Calculated properties

Q: What does r2SCAN+rVV10 give for RbIn2UBr8 in P2/m?
A: The Fermi-level density of states is 0.35 per eV per atom.

Task: estimate the r2SCAN+rVV10 result for single-layer MoSSe (Se side down)/Ag(100).
Answer: energy per unit area to separate the interface into unrelaxed slabs 0.728 J/m², vertical distance between the monolayer and the surface 2.713 Å and contact work function 4.349 eV